First-principles data

* non-crystalline AlTaHfLaOx (Al:Ta:Hf:La = 81:7:6:6): r2SCAN+rVV10 (remark: a learned potential made the glass) k_min(300 K) in the Cahill-Pohl model 1.2 W/m-K, Cahill-Pohl lower limit to the thermal conductivity at high T 1.5 W/m-K, compressional wave velocity 6.59 km s⁻¹, shear sound velocity 3.63 km s⁻¹
* amorphous Si62Sr32Al6 oxide: r2SCAN+rVV10 (remark: a learned potential made the glass) k_min(300 K) in the Cahill-Pohl model 0.90 W/m-K, Cahill-Pohl lower limit to the thermal conductivity at high T 1.0 W/m-K, compressional wave velocity 5.13 km s⁻¹, shear sound velocity 2.88 km s⁻¹